brownmillerite Ca2MnFeO5 was studied in r2SCAN+U, where its magnetic moment equals 0.00 μB/atom.

The boron vacancy (V_B) in β-CaB4O7 (site 4b at 0.25 0.82 0.02) was studied in hybrid DFT (HSE06), where its (3+/2+) level relative to the valence band maximum equals 0.56 eV, its (3+/2+) level's depth below the conduction band minimum equals 8.03 eV, its (2+/+) level relative to the valence band maximum equals 0.70 eV, its (2+/+) level's depth below the conduction band minimum equals 7.89 eV, its (+/−) level relative to the valence band maximum equals 1.75 eV and its (+/−) level's depth below the conduction band minimum equals 6.84 eV.

RbCdMnBr5 (space group C2/c) was studied in r2SCAN+U+rVV10, where its electric field gradient Vzz at Mn equals -1.50 ×10²¹ V/m², its asymmetry parameter of the electric field gradient at Mn equals 0.80, its magnitude of the Mn quadrupole coupling constant equals 11.9 MHz and its highest ν_NQR(Mn) equals 3.26 MHz.

Within DFT (r2SCAN), monoclinic Ta-Nb-Au compound TaNbAu (space group P21/m) is found to have an elastic constant C11 of 290 GPa, an elastic constant C12 of 132 GPa, an elastic constant C13 of 152 GPa, an elastic constant C22 of 300 GPa, an elastic constant C23 of 146 GPa and an elastic constant C33 of 309 GPa.